Ag4Sn (space group C2/m) by MACE-MPA-0 (machine-learned potential) (remark: doubtful) => lowest optical phonon at the zone centre (negative if imaginary) 70.29 cm⁻¹
CH3Cl (space group P2_1/c), pressure: 4 GPa by MACE-MPA-0+D3(BJ) (machine-learned potential) => lowest optical phonon at the zone centre (negative if imaginary) 57.34 cm⁻¹
scandium cobalt boride ScCo3B (space group Pm-3m) by r2SCAN meta-GGA => lowest optical phonon at the zone centre (negative if imaginary) 130.0 cm⁻¹
sodium hafnium iodide Na2HfI6 (space group R-3) by rVV10 => lowest optical phonon at the zone centre (negative if imaginary) 29.23 cm⁻¹
MoRu2Ni2 intermetallic (space group I4mm), sheared by +1.5% between the [001] and [110] axes by r2SCAN meta-GGA => lowest optical phonon at the zone centre (negative if imaginary) 112.3 cm⁻¹
Cs2MoOBr5 (space group I4mm) by HSE06 hybrid DFT => lowest optical phonon at the zone centre (negative if imaginary) 11.17 cm⁻¹
Ni3Sn intermetallic (space group P6_3/mmc), -1.2% axial strain in the [1-100] direction by MACE-MPA-0 (machine-learned potential) => lowest optical phonon at the zone centre (negative if imaginary) 94.24 cm⁻¹
titanium copper germanide Ti2CuGe (space group P4/mmm), fixed Ti2CuSn cell by r2SCAN meta-GGA => lowest optical phonon at the zone centre (negative if imaginary) 99.58 cm⁻¹
perovskite-type rubidium tantalate by SOGGA => lowest optical phonon at the zone centre (negative if imaginary) -60.28 cm⁻¹, mean electronic relative permittivity 5.844, long-wavelength refractive index (mean over directions) 2.417, birefringence (extraordinary less ordinary index) 0.000
HgZn4Se2Te3 (space group R3m) by DFT (PBEsol) => lowest optical phonon at the zone centre (negative if imaginary) 22.56 cm⁻¹
lanthanum iron germanide LaFeGe3 (space group I4mm), biaxially strained by -1.5% in the (001) plane by r2SCAN meta-GGA => lowest optical phonon at the zone centre (negative if imaginary) 101.2 cm⁻¹
cobalt monoboride (space group Pnma), +3% equibiaxial strain in (010), other strain components zero by r2SCAN meta-GGA => lowest optical phonon at the zone centre (negative if imaginary) 162.1 cm⁻¹